Calculated properties

Task: estimate the r²SCAN result for ordered IrGe0.25Si0.75 (Pm).
Answer: root-mean-square Fermi velocity 4.79 10⁵ m/s, plasma frequency along a 2.26 eV, plasma frequency along b 6.31 eV and plasma frequency along c 3.30 eV

Q: What does r²SCAN give for Sr5Rh2 (C2/c)?
A: The root-mean-square Fermi velocity is 3.27 10⁵ m/s, the plasma frequency along a is 1.85 eV, the plasma frequency along b is 2.26 eV and the plasma frequency along c is 1.98 eV.

Q: What does r²SCAN give for ScPo (scandium polonide) (P63/mmc)?
A: The root-mean-square Fermi velocity is 3.47 10⁵ m/s, the plasma frequency along a is 2.00 eV, the plasma frequency along b is 2.00 eV and the plasma frequency along c is 3.85 eV.

Q: What does r²SCAN give for Na2SrN6 (Immm)?
A: The root-mean-square Fermi velocity is 3.18 10⁵ m/s, the plasma frequency along a is 2.56 eV, the plasma frequency along b is 1.98 eV and the plasma frequency along c is 3.31 eV.